Computed values

We ran rev-vdW-DF2 on CoNiI4 in C2/m, #12 (remark: another spin order may be lower) and found that its magnetic moment per formula unit is 2.77 μB.
We ran DFT-r2SCAN on ferric oxide in R-3c, #167 (remark: other calculations of this phase find no net moment) and found that its net moment per formula unit is 6.25 μB.
We ran DFT-r2SCAN on MnPt3O8 in R-3m, #166 (remark: not the ground state) and found that its magnetic moment per formula unit is 3.0 μB.
We ran DFT-r2SCAN on Na4VCr3O8 in C2/m (remark: another spin order may be lower) and found that its total magnetic moment per formula unit is 1.01 μB.
When LiCaN in R-3m, #166 is calculated with DFT-r2SCAN, the total magnetic moment is 0.00 μB/formula unit.
When Y5Mg2H8 in I4/mmm is calculated with DFT-r2SCAN, the net moment is 0.00 μB/formula unit.
When Li2CePuSe4 in P2/m, #10 is calculated with DFT-r2SCAN, the net magnetic moment is 0.00 μB/formula unit.
When LuCuCd2Se4 in R3m, #160 is calculated with r2SCAN+rVV10, the total spin moment is 0.00 μB per formula unit.
We ran DFT-r2SCAN on zinc molybdate in C2/m, #12 and found that its total spin moment is 0.00 μB per formula unit.
When RbSr2ReO6 in P-1, #2 is calculated with DFT-r2SCAN, the net moment is 0.00 μB/formula unit.
We ran DFT-r2SCAN on Ba7In3O2 in I4/mmm, #139 and found that its total magnetic moment per formula unit is 0.00 μB.
We ran DFT-r2SCAN on hexagonal FeGe in P6/mmm (remark: the magnetic order is undecided) and found that its total magnetic moment per formula unit is 0.00 μB.